{"formula": "triclinic Fe17O18", "sg": "P-1", "xc": "r²SCAN+U shifted to the HSE06 gap", "computed onset–gap separation (E_onset − E_gap) [eV]": 0.01, "direct absorption onset at α = 10 μm⁻¹ [eV]": 2.01, "maximum theoretical PV efficiency for a 0.5-micrometer-thick absorber (direct absorption only) [%]": 20.6}
{"formula": "tetragonal I4PdTl2", "sg": "P4/mmm", "xc": "r²SCAN+rVV10 shifted to the HSE06 gap", "computed onset–gap separation (E_onset − E_gap) [eV]": 1.27, "direct absorption onset at α = 10 μm⁻¹ [eV]": 2.75, "direct contribution to the absorption coefficient at 589 nm [per μm]": 0.34, "maximum theoretical PV efficiency for a 0.5-micrometer-thick absorber (direct absorption only) [%]": 8.8}
{"formula": "triclinic MgMn2Na3O6", "sg": "P1", "xc": "r²SCAN+U shifted to the HSE06 gap", "computed onset–gap separation (E_onset − E_gap) [eV]": 0.14, "direct absorption onset at α = 10 μm⁻¹ [eV]": 4.30, "direct contribution to the absorption coefficient at 589 nm [per μm]": 0.00, "maximum theoretical PV efficiency for a 0.5-micrometer-thick absorber (direct absorption only) [%]": 6.2}
{"formula": "tetragonal AlBiHf2Pt2", "sg": "I-42d", "xc": "r²SCAN shifted to the HSE06 gap", "computed onset–gap separation (E_onset − E_gap) [eV]": 0.48, "direct absorption onset at α = 10 μm⁻¹ [eV]": 1.82, "direct contribution to the absorption coefficient at 589 nm [per μm]": 17, "maximum theoretical PV efficiency for a 0.5-micrometer-thick absorber (direct absorption only) [%]": 19.8}
{"formula": "monoclinic Ag3F7Pd", "sg": "Cm", "xc": "r²SCAN shifted to the HSE06 gap", "computed onset–gap separation (E_onset − E_gap) [eV]": 0.02, "direct absorption onset at α = 10 μm⁻¹ [eV]": 1.93, "maximum theoretical PV efficiency for a 0.5-micrometer-thick absorber (direct absorption only) [%]": 26.7}
{"formula": "hexagonal AsBa3Bi2Na3", "sg": "P-62m", "xc": "r²SCAN shifted to the HSE06 gap + SOC", "computed onset–gap separation (E_onset − E_gap) [eV]": 0.33, "direct absorption onset at α = 10 μm⁻¹ [eV]": 1.63, "direct contribution to the absorption coefficient at 589 nm [per μm]": 20, "maximum theoretical PV efficiency for a 0.5-micrometer-thick absorber (direct absorption only) [%]": 17.0}
{"formula": "monoclinic CaIn6Te10", "sg": "C2", "xc": "r²SCAN+rVV10 shifted to the HSE06 gap", "computed onset–gap separation (E_onset − E_gap) [eV]": 0.20, "direct absorption onset at α = 10 μm⁻¹ [eV]": 2.64, "direct contribution to the absorption coefficient at 589 nm [per μm]": 3.6, "maximum theoretical PV efficiency for a 0.5-micrometer-thick absorber (direct absorption only) [%]": 23.5}
{"formula": "tetragonal BaBiHNa2", "sg": "P4/mmm", "xc": "r²SCAN+rVV10 shifted to the HSE06 gap", "computed onset–gap separation (E_onset − E_gap) [eV]": 0.95, "direct absorption onset at α = 10 μm⁻¹ [eV]": 1.53, "direct contribution to the absorption coefficient at 589 nm [per μm]": 17, "maximum theoretical PV efficiency for a 0.5-micrometer-thick absorber (direct absorption only) [%]": 1.0}
{"formula": "K5AtO6", "sg": "C2/m", "xc": "r²SCAN shifted to the HSE06 gap", "computed onset–gap separation (E_onset − E_gap) [eV]": 0.57, "direct absorption onset at α = 10 μm⁻¹ [eV]": 3.61, "direct contribution to the absorption coefficient at 589 nm [per μm]": 0.00, "maximum theoretical PV efficiency for a 0.5-micrometer-thick absorber (direct absorption only) [%]": 3.2}
{"formula": "paraelectric hexagonal MnO3Y", "sg": "P63/mmc", "xc": "r²SCAN+U shifted to the HSE06 gap", "computed onset–gap separation (E_onset − E_gap) [eV]": 0.22, "direct absorption onset at α = 10 μm⁻¹ [eV]": 2.61, "direct contribution to the absorption coefficient at 589 nm [per μm]": 0.00, "maximum theoretical PV efficiency for a 0.5-micrometer-thick absorber (direct absorption only) [%]": 10.1}
{"formula": "tetragonal AlBiCo2Nb2", "sg": "I-42d", "xc": "r²SCAN shifted to the HSE06 gap", "computed onset–gap separation (E_onset − E_gap) [eV]": 0.24, "direct absorption onset at α = 10 μm⁻¹ [eV]": 1.80, "direct contribution to the absorption coefficient at 589 nm [per μm]": 35, "maximum theoretical PV efficiency for a 0.5-micrometer-thick absorber (direct absorption only) [%]": 27.0}
{"formula": "triclinic Li3NpSe6V2", "sg": "P-1", "xc": "r²SCAN shifted to the HSE06 gap", "computed onset–gap separation (E_onset − E_gap) [eV]": 0.13, "direct absorption onset at α = 10 μm⁻¹ [eV]": 1.48, "direct contribution to the absorption coefficient at 589 nm [per μm]": 7.5, "maximum theoretical PV efficiency for a 0.5-micrometer-thick absorber (direct absorption only) [%]": 29.7}
{"formula": "orthorhombic BeCeN4Sc2", "sg": "Cmcm", "xc": "r²SCAN shifted to the HSE06 gap", "computed onset–gap separation (E_onset − E_gap) [eV]": 0.90, "direct absorption onset at α = 10 μm⁻¹ [eV]": 2.16, "direct contribution to the absorption coefficient at 589 nm [per μm]": 8.0, "maximum theoretical PV efficiency for a 0.5-micrometer-thick absorber (direct absorption only) [%]": 11.5}
{"formula": "Bi2NiO6", "sg": "Pnnm", "xc": "r²SCAN+U shifted to the HSE06 gap", "computed onset–gap separation (E_onset − E_gap) [eV]": 0.25, "direct absorption onset at α = 10 μm⁻¹ [eV]": 0.95, "direct contribution to the absorption coefficient at 589 nm [per μm]": 12, "maximum theoretical PV efficiency for a 0.5-micrometer-thick absorber (direct absorption only) [%]": 17.5}
{"formula": "orthorhombic CuHf2LaN4", "sg": "Cmcm", "xc": "r²SCAN shifted to the HSE06 gap", "computed onset–gap separation (E_onset − E_gap) [eV]": 0.10, "direct absorption onset at α = 10 μm⁻¹ [eV]": 1.95, "direct contribution to the absorption coefficient at 589 nm [per μm]": 10, "maximum theoretical PV efficiency for a 0.5-micrometer-thick absorber (direct absorption only) [%]": 27.4}
{"formula": "triclinic MnNi2O24P6V3", "sg": "P1", "xc": "r²SCAN+U shifted to the HSE06 gap", "computed onset–gap separation (E_onset − E_gap) [eV]": 0.01, "direct absorption onset at α = 10 μm⁻¹ [eV]": 1.65, "direct contribution to the absorption coefficient at 589 nm [per μm]": 5.0, "maximum theoretical PV efficiency for a 0.5-micrometer-thick absorber (direct absorption only) [%]": 24.9}
{"formula": "RbSi3As3", "sg": "Pbam", "xc": "r²SCAN+rVV10 shifted to the HSE06 gap", "computed onset–gap separation (E_onset − E_gap) [eV]": 0.07, "direct absorption onset at α = 10 μm⁻¹ [eV]": 2.56, "direct contribution to the absorption coefficient at 589 nm [per μm]": 1.4, "maximum theoretical PV efficiency for a 0.5-micrometer-thick absorber (direct absorption only) [%]": 19.6}
{"formula": "tetragonal OSbYZn", "sg": "P4/nmm", "xc": "r²SCAN shifted to the HSE06 gap", "computed onset–gap separation (E_onset − E_gap) [eV]": 1.42, "direct absorption onset at α = 10 μm⁻¹ [eV]": 2.62, "direct contribution to the absorption coefficient at 589 nm [per μm]": 0.55, "maximum theoretical PV efficiency for a 0.5-micrometer-thick absorber (direct absorption only) [%]": 5.9}
{"formula": "monoclinic Br6CrPd", "sg": "C2/m", "xc": "r²SCAN+U+rVV10 shifted to the HSE06 gap", "computed onset–gap separation (E_onset − E_gap) [eV]": 0.05, "direct absorption onset at α = 10 μm⁻¹ [eV]": 1.56, "direct contribution to the absorption coefficient at 589 nm [per μm]": 4.6, "maximum theoretical PV efficiency for a 0.5-micrometer-thick absorber (direct absorption only) [%]": 31.0}
{"formula": "RbLiHgSe2", "sg": "I-4m2", "xc": "r²SCAN+rVV10 shifted to the HSE06 gap", "computed onset–gap separation (E_onset − E_gap) [eV]": 0.08, "direct absorption onset at α = 10 μm⁻¹ [eV]": 2.64, "direct contribution to the absorption coefficient at 589 nm [per μm]": 5.5, "maximum theoretical PV efficiency for a 0.5-micrometer-thick absorber (direct absorption only) [%]": 28.0}
{"formula": "monoclinic CsRbSe3Sn", "sg": "C2/m", "xc": "r²SCAN+rVV10 shifted to the HSE06 gap", "computed onset–gap separation (E_onset − E_gap) [eV]": 0.05, "direct absorption onset at α = 10 μm⁻¹ [eV]": 3.19, "direct contribution to the absorption coefficient at 589 nm [per μm]": 0.00, "maximum theoretical PV efficiency for a 0.5-micrometer-thick absorber (direct absorption only) [%]": 7.7}
{"formula": "trigonal CeCl9Cs3Li2", "sg": "P-3m1", "xc": "r²SCAN+rVV10 shifted to the HSE06 gap", "computed onset–gap separation (E_onset − E_gap) [eV]": 0.24, "direct absorption onset at α = 10 μm⁻¹ [eV]": 3.24, "direct contribution to the absorption coefficient at 589 nm [per μm]": 0.00, "maximum theoretical PV efficiency for a 0.5-micrometer-thick absorber (direct absorption only) [%]": 9.6}
{"formula": "C28H32O4S2", "sg": "P-1", "xc": "r²SCAN+rVV10 shifted to the HSE06 gap", "computed onset–gap separation (E_onset − E_gap) [eV]": 0.07, "direct absorption onset at α = 10 μm⁻¹ [eV]": 1.90}
{"formula": "monoclinic C9H4S4", "sg": "C2/c", "xc": "r²SCAN+rVV10 shifted to the HSE06 gap", "computed onset–gap separation (E_onset − E_gap) [eV]": 0.00, "direct absorption onset at α = 10 μm⁻¹ [eV]": 2.89, "direct contribution to the absorption coefficient at 589 nm [per μm]": 0.00, "maximum theoretical PV efficiency for a 0.5-micrometer-thick absorber (direct absorption only) [%]": 8.6}
{"formula": "orthorhombic Ba2N3V", "sg": "Cmcm", "xc": "r²SCAN shifted to the HSE06 gap", "computed onset–gap separation (E_onset − E_gap) [eV]": 0.36, "direct absorption onset at α = 10 μm⁻¹ [eV]": 2.82, "direct contribution to the absorption coefficient at 589 nm [per μm]": 0.27, "maximum theoretical PV efficiency for a 0.5-micrometer-thick absorber (direct absorption only) [%]": 16.7}
{"formula": "monoclinic BeNa3O3", "sg": "P21/c", "xc": "r²SCAN shifted to the HSE06 gap", "computed onset–gap separation (E_onset − E_gap) [eV]": 0.03, "direct absorption onset at α = 10 μm⁻¹ [eV]": 2.55, "direct contribution to the absorption coefficient at 589 nm [per μm]": 0.00, "maximum theoretical PV efficiency for a 0.5-micrometer-thick absorber (direct absorption only) [%]": 15.8}
{"formula": "monoclinic CrLi4O6Pb", "sg": "C2", "xc": "r²SCAN shifted to the HSE06 gap", "computed onset–gap separation (E_onset − E_gap) [eV]": 0.04, "direct absorption onset at α = 10 μm⁻¹ [eV]": 2.78, "direct contribution to the absorption coefficient at 589 nm [per μm]": 0.00, "maximum theoretical PV efficiency for a 0.5-micrometer-thick absorber (direct absorption only) [%]": 5.2}
{"formula": "Mg2RuH4", "sg": "Cmcm", "xc": "r²SCAN shifted to the HSE06 gap", "computed onset–gap separation (E_onset − E_gap) [eV]": 1.34, "direct absorption onset at α = 10 μm⁻¹ [eV]": 3.12, "direct contribution to the absorption coefficient at 589 nm [per μm]": 0.00, "maximum theoretical PV efficiency for a 0.5-micrometer-thick absorber (direct absorption only) [%]": 2.3}
{"formula": "trigonal ordered Cs1.5Rb0.5KBi", "sg": "P3m1", "xc": "r²SCAN+rVV10 shifted to the HSE06 gap", "computed onset–gap separation (E_onset − E_gap) [eV]": 0.36, "direct absorption onset at α = 10 μm⁻¹ [eV]": 1.63, "direct contribution to the absorption coefficient at 589 nm [per μm]": 30, "maximum theoretical PV efficiency for a 0.5-micrometer-thick absorber (direct absorption only) [%]": 10.5}
{"formula": "tetragonal IK5O2Pd", "sg": "P4/mmm", "xc": "r²SCAN+rVV10 shifted to the HSE06 gap", "computed onset–gap separation (E_onset − E_gap) [eV]": 0.30, "direct absorption onset at α = 10 μm⁻¹ [eV]": 2.79, "direct contribution to the absorption coefficient at 589 nm [per μm]": 1.8, "maximum theoretical PV efficiency for a 0.5-micrometer-thick absorber (direct absorption only) [%]": 15.9}
{"formula": "trigonal CuInP2Se6", "sg": "P-31c", "xc": "r²SCAN+rVV10 shifted to the HSE06 gap", "computed onset–gap separation (E_onset − E_gap) [eV]": 0.44, "direct absorption onset at α = 10 μm⁻¹ [eV]": 2.48, "direct contribution to the absorption coefficient at 589 nm [per μm]": 4.5, "maximum theoretical PV efficiency for a 0.5-micrometer-thick absorber (direct absorption only) [%]": 21.6}
{"formula": "monoclinic CaRb2Te4U", "sg": "P2/m", "xc": "r²SCAN+rVV10 shifted to the HSE06 gap", "computed onset–gap separation (E_onset − E_gap) [eV]": 0.37, "direct absorption onset at α = 10 μm⁻¹ [eV]": 2.76, "direct contribution to the absorption coefficient at 589 nm [per μm]": 0.32, "maximum theoretical PV efficiency for a 0.5-micrometer-thick absorber (direct absorption only) [%]": 14.7}